Calculated properties

Calculations on the point defect Zr_Sc in YScSe3 (C2/m, monoclinic) (Wyckoff site 2a, x = 0, y = 0, z = 0) with DD-RSH-CAM yield a transition level above valence band (+1/0) of 1.59 eV and a transition level below conduction band (+1/0) of 0.12 eV. With r²SCAN, we obtain for Ta4Fe7Si6 (Im-3m, cubic) a field gradient Vzz (Ta) of 44.0 ×10²¹ V/m², a field gradient's asymmetry (Ta) of 0.01, a quadrupole coupling size (Ta) of 3371 MHz, a highest NQR line (Ta) of 722 MHz, a field gradient Vzz (Si) of 1.71 ×10²¹ V/m² and a field gradient's asymmetry (Si) of 0.00.